Simulation summary

Formula  Symmetry  Method  Result
V₃Ta₅  #123  PBEsol  index of refraction at 193 nm 1.246
ordered Cs₀.₅Rb₀.₅LaO₂  #187  PBEsol  index of refraction at 193 nm 2.130; extinction coefficient at 193 nm 1.054; polarization-averaged long-wavelength refractive index 2.012; optical anisotropy Δn (n_e − n_o) -0.119